Computed values

At the r2SCAN+SOC level, free holes in scandium tantalate (P2$_{1}$/c) shows a highest power factor over relaxation time (300 K) of 6.5 ×10¹⁰ W/(m K² s), a highest power factor over relaxation time (600 K) of 18 ×10¹⁰ W/(m K² s) and a highest power factor over relaxation time (900 K) of 31 ×10¹⁰ W/(m K² s).
According to r2SCAN+SOC, conduction electrons in molybdomenite (lead selenite) has a highest power factor over relaxation time (300 K) of 3.9 ×10¹⁰ W/(m K² s), a highest power factor over relaxation time (600 K) of 11 ×10¹⁰ W/(m K² s) and a highest power factor over relaxation time (900 K) of 22 ×10¹⁰ W/(m K² s).
At the r2SCAN+SOC level, conduction electrons in lithium peroxide (Immm) shows a highest power factor over relaxation time (300 K) of 23 ×10¹⁰ W/(m K² s), a highest power factor over relaxation time (600 K) of 60 ×10¹⁰ W/(m K² s) and a highest power factor over relaxation time (900 K) of 97 ×10¹⁰ W/(m K² s).
At the HSE06+SOC level, conduction electrons in monoclinic zirconia shows a highest power factor over relaxation time (300 K) of 8.7 ×10¹⁰ W/(m K² s), a highest power factor over relaxation time (600 K) of 22 ×10¹⁰ W/(m K² s) and a highest power factor over relaxation time (900 K) of 37 ×10¹⁰ W/(m K² s).
According to HSE06+SOC, free holes in Pd$_{4}$TiZrHfAs$_{4}$ (Pm) has a highest power factor over relaxation time (300 K) of 3.1 ×10¹⁰ W/(m K² s), a highest power factor over relaxation time (600 K) of 5.9 ×10¹⁰ W/(m K² s) and a highest power factor over relaxation time (900 K) of 8.7 ×10¹⁰ W/(m K² s).
At the r2SCAN+SOC level, conduction electrons in Li$_{2}$SeO$_{4}$·H$_{2}$O (P2$_{1}$) shows a highest power factor over relaxation time (300 K) of 3.4 ×10¹⁰ W/(m K² s), a highest power factor over relaxation time (600 K) of 9.2 ×10¹⁰ W/(m K² s) and a highest power factor over relaxation time (900 K) of 15 ×10¹⁰ W/(m K² s).
At the r2SCAN+SOC level, holes in InGeS3 (P-31m) shows a highest power factor over relaxation time (300 K) of 17 ×10¹⁰ W/(m K² s), a highest power factor over relaxation time (600 K) of 32 ×10¹⁰ W/(m K² s) and a highest power factor over relaxation time (900 K) of 41 ×10¹⁰ W/(m K² s).
At the HSE06+SOC level, free holes in AlCdSbTe (R3m) shows a highest power factor over relaxation time (with a coefficient of at least 100 microvolt per K, 300 K) of 4.2 ×10¹⁰ W/(m K² s).
According to HSE06+SOC, conduction electrons in bismuth niobate (I4$_{1}$/a) has a highest power factor over relaxation time (300 K) of 28 ×10¹⁰ W/(m K² s), a highest power factor over relaxation time (600 K) of 39 ×10¹⁰ W/(m K² s) and a highest power factor over relaxation time (900 K) of 44 ×10¹⁰ W/(m K² s).
According to r2SCAN+SOC, electrons in Ba2Nb2O7 (Cmc21) has a highest power factor over relaxation time (with a coefficient of at least 100 microvolt per K, 300 K) of 5.2 ×10¹⁰ W/(m K² s).
At the HSE06+SOC level, electrons in CaTi2O5 (C2) shows a highest power factor over relaxation time (300 K) of 5.4 ×10¹⁰ W/(m K² s), a highest power factor over relaxation time (600 K) of 14 ×10¹⁰ W/(m K² s) and a highest power factor over relaxation time (900 K) of 22 ×10¹⁰ W/(m K² s).
At the HSE06+SOC level, conduction electrons in K$_{3}$ReO$_{2}$C$_{4}$N$_{4}$ (P$\bar{1}$) (remark: The electrons are so heavy that they may hop rather than move in bands, which the calculation assumes) shows a highest power factor over relaxation time (300 K) of 3.1 ×10¹⁰ W/(m K² s), a highest power factor over relaxation time (600 K) of 1.9 ×10¹⁰ W/(m K² s) and a highest power factor over relaxation time (900 K) of 1.5 ×10¹⁰ W/(m K² s).